Calculated properties

With r²SCAN, we obtain for Ta2Ni9Ag [P4/mmm, #123] an energy above hull of 71 meV/atom, a cohesive energy of 5.21 eV/atom, a states at Fermi level of 0.26 per eV per atom, an unenhanced Sommerfeld coefficient of 7.2 mJ/(mol K²), a density of 11.48 g/cm³ and a formation energy with spin-orbit coupling of -0.161 eV/atom.
With PBEsol+DMFT, we obtain for Ti3Ta2N4 [C2/m, #12] (under 4 GPa) an electronic heat capacity coefficient γ of 8.550 mJ/(mol K²).
With PBEsol+DMFT, we obtain for WRh [Pmma, #51] (+1.2% (010) biaxial strain) an electronic heat capacity coefficient γ of 3.598 mJ/(mol K²).
Calculations on amorphous Te0.5Ag0.25Sb0.25 with r²SCAN+rVV10 (remark: a learned potential made the glass) yield a vibrational entropy at 300 K of 6.10 k_B per atom and a zero-point energy of 16.5 meV/atom.
Calculations on amorphous SiMgOxNy (Si:Mg = 77:23, O:N = 68:32) with r²SCAN+rVV10 (remark: a learned potential made the glass) yield a vibrational entropy at 300 K of 1.55 k_B per atom and a zero-point energy of 101 meV/atom.
With PBEsol+DMFT, we obtain for NbAuAl [P63/mmc, #194] an electronic heat capacity coefficient γ of 6.300 mJ/(mol K²).
With r²SCAN, we obtain for La3Mg [C2/m] an energy above hull of 42 meV/atom, a cohesive energy of 3.41 eV/atom, a states at Fermi level of 0.99 per eV per atom, an unenhanced Sommerfeld coefficient of 9.32 mJ/(mol K²) and a density of 5.43 g/cm³.
Calculations on RhPt6Ga [Fmmm, #69] with r²SCAN yield an energy above hull of 45 meV/atom, a cohesive energy of 5.50 eV/atom, a states at Fermi level of 1.13 per eV per atom, an unenhanced Sommerfeld coefficient of 21.36 mJ/(mol K²), a density of 18.64 g/cm³ and a formation energy with spin-orbit coupling of -0.197 eV/atom.
Calculations on HfMoWN3 [Imm2] (at 7.5 GPa) with PBEsol+DMFT yield an electronic heat capacity coefficient γ of 7.866 mJ/(mol K²).
Calculations on CrCu3Te4 [P-43m] with PBEsol+DMFT yield an electronic heat capacity coefficient γ of 68.632 mJ/(mol K²).
Calculations on L21 Mn2TiSi with PBEsol, quasi-harmonic to first order, at constant pressure, with the electrons' part, if any yield a heat capacity at constant pressure at 300 K by PBEsol of 90.4 J/(mol K).
With r²SCAN, we obtain for Li5NCl2 [R-3m, #166] a vibrational entropy (50 K) of 8.0 J/(mol K), a vibrational entropy (100 K) of 40.0 J/(mol K), a vibrational entropy (200 K) of 112.0 J/(mol K), a vibrational entropy (298 K) of 172.0 J/(mol K), a vibrational entropy (600 K) of 296.0 J/(mol K) and a vibrational entropy (1000 K) of 394.4 J/(mol K).
Calculations on Sc4Pd5Pt4 [I4/m] with r²SCAN yield an energy above hull of 82 meV/atom, a cohesive energy of 5.53 eV/atom, a states at Fermi level of 0.41 per eV per atom, an unenhanced Sommerfeld coefficient of 12.6 mJ/(mol K²), a density of 11.72 g/cm³ and a formation energy with spin-orbit coupling of -0.945 eV/atom.
With PBEsol+DMFT, we obtain for La2ZrRuAs2O2 [P-4m2, #115] an electronic heat capacity coefficient γ of 7.512 mJ/(mol K²).
Calculations on VPt3 [Pm-3m, #221] (+3% biaxial strain parallel to (001), zero out-of-plane strain) with PBEsol+DMFT yield an electronic heat capacity coefficient γ of 46.16 mJ/(mol K²).
Calculations on Sr2Pt4Al3Ge [P-4m2, #115] with r²SCAN yield an energy above hull of 51 meV/atom, a cohesive energy of 5.10 eV/atom, a states at Fermi level of 0.45 per eV per atom, an unenhanced Sommerfeld coefficient of 10.6 mJ/(mol K²), a density of 9.36 g/cm³ and a formation energy with spin-orbit coupling of -0.981 eV/atom.
Calculations on RuNF2 [P21/c, #14] with PET-MAD, harmonic, on a structure that the potential relaxed and DFT didn't yield a ratio of the lowest phonon gap's upper edge to its lower (1 if there is no gap) by a learned potential of 1.08, a zero-point energy by a learned potential of 71.4 meV per atom and a vibrational entropy at 298 K by a learned potential of 74.8 J/(mol K).
With r²SCAN, we obtain for Na2MgSiO4 [Pna21, #33] a vibrational entropy (50 K) of 9.6 J/(mol K), a vibrational entropy (100 K) of 36.8 J/(mol K), a vibrational entropy (200 K) of 96.8 J/(mol K), a vibrational entropy (298 K) of 148.8 J/(mol K), a vibrational entropy (600 K) of 263.2 J/(mol K) and a vibrational entropy (1000 K) of 358.4 J/(mol K).
Calculations on Ti3PdZn6 [P21/m] with r²SCAN yield an energy above hull of 105 meV/atom, a cohesive energy of 2.95 eV/atom, a states at Fermi level of 0.47 per eV per atom, an unenhanced Sommerfeld coefficient of 11.0 mJ/(mol K²) and a density of 7.19 g/cm³.
Calculations on AlPTe4 [P-42c, #112] with r²SCAN+rVV10 yield a vibrational entropy (50 K) of 55.2 J/(mol K), a vibrational entropy (100 K) of 113.4 J/(mol K), a vibrational entropy (200 K) of 193.2 J/(mol K), a vibrational entropy (298 K) of 247.2 J/(mol K), a vibrational entropy (600 K) of 348.0 J/(mol K) and a vibrational entropy (1000 K) of 423.6 J/(mol K).
Calculations on HfCoAl5 [P4/mmm, #123] with r²SCAN yield an energy above hull of 0.0 meV/atom, a cohesive energy of 4.59 eV/atom, a states at Fermi level of 0.29 per eV per atom, an unenhanced Sommerfeld coefficient of 4.83 mJ/(mol K²), a density of 5.61 g/cm³ and a formation energy with spin-orbit coupling of -0.438 eV/atom.
Calculations on La3Co3Sn [P63/m, #176] with r²SCAN yield an energy above hull of 146 meV/atom, a cohesive energy of 4.38 eV/atom, a states at Fermi level of 0.73 per eV per atom, an unenhanced Sommerfeld coefficient of 11.97 mJ/(mol K²), a density of 6.80 g/cm³ and a formation energy with spin-orbit coupling of -0.206 eV/atom.
Calculations on NiGa with Zn on 3 of 10 Ga sites with r²SCAN yield a volume change on forming from the elements of -16.4 %, a heat of formation of -0.349 eV/atom and an energy above competing phases of 0.0068 eV/atom.
Calculations on CaInN [P4/nmm, #129] with GGA-PBEsol yield a lowest optical phonon at the zone centre (negative if imaginary) of 103.8 cm⁻¹, a mean linear thermal expansion coefficient at 300 K of 13.86 10⁻⁶/K, a thermal expansion coefficient across the c axis at 300 K of 17.26 10⁻⁶/K, a thermal expansion coefficient along the c axis at 300 K of 7.056 10⁻⁶/K, a mean Grüneisen parameter at 300 K of 1.541 and a heat capacity at constant pressure at 300 K of 67.59 J/(mol K).
With r²SCAN, we obtain for La2CuZnSi2 [P-6m2, #187] an energy above hull of 6 meV/atom, a cohesive energy of 4.45 eV/atom, a states at Fermi level of 0.73 per eV per atom, an unenhanced Sommerfeld coefficient of 10.32 mJ/(mol K²) and a density of 5.80 g/cm³.
With r²SCAN+rVV10, we obtain for AuSn2Sb [R3m] an energy above hull of 99 meV/atom, a cohesive energy of 3.37 eV/atom, a states at Fermi level of 0.48 per eV per atom, an unenhanced Sommerfeld coefficient of 4.52 mJ/(mol K²), a density of 8.91 g/cm³ and a formation energy with spin-orbit coupling of 0.012 eV/atom.
Calculations on V4N [Pm-3m, #221] with PBEsol+DMFT yield an electronic heat capacity coefficient γ of 21.385 mJ/(mol K²).
Calculations on BaPdO3 [P63cm, #185] with r²SCAN yield a vibrational entropy (50 K) of 12.5 J/(mol K), a vibrational entropy (100 K) of 35.5 J/(mol K), a vibrational entropy (200 K) of 78.5 J/(mol K), a vibrational entropy (298 K) of 114.0 J/(mol K), a vibrational entropy (600 K) of 190.5 J/(mol K) and a vibrational entropy (1000 K) of 252.0 J/(mol K).
With r²SCAN, we obtain for U2W2C3 [C2/m, #12] an energy above hull of 129 meV/atom, a cohesive energy of 7.30 eV/atom, a states at Fermi level of 0.86 per eV per atom, an unenhanced Sommerfeld coefficient of 14.21 mJ/(mol K²), a density of 14.53 g/cm³ and a formation energy with spin-orbit coupling of -0.225 eV/atom.
Calculations on HfTa3Nb [Cmcm] with r²SCAN yield an energy above hull of 78 meV/atom, a cohesive energy of 7.26 eV/atom, a states at Fermi level of 1.31 per eV per atom, an unenhanced Sommerfeld coefficient of 15.45 mJ/(mol K²), a density of 14.42 g/cm³ and a formation energy with spin-orbit coupling of 0.069 eV/atom.
With r²SCAN, we obtain for Pd7GeSb2 [I4/mmm, #139] an energy above hull of 93 meV/atom, a cohesive energy of 4.14 eV/atom, a states at Fermi level of 0.23 per eV per atom, an unenhanced Sommerfeld coefficient of 5.4 mJ/(mol K²), a density of 10.12 g/cm³ and a formation energy with spin-orbit coupling of -0.371 eV/atom.
Calculations on Pt2CrSe6 [C2/m] with r²SCAN+rVV10 yield an isochoric heat capacity (50 K) of 64.8 J/(mol K), an isochoric heat capacity (100 K) of 144.9 J/(mol K), an isochoric heat capacity (200 K) of 198.9 J/(mol K), an isochoric heat capacity (298 K) of 212.4 J/(mol K), an isochoric heat capacity (600 K) of 221.4 J/(mol K) and an isochoric heat capacity (1000 K) of 223.2 J/(mol K).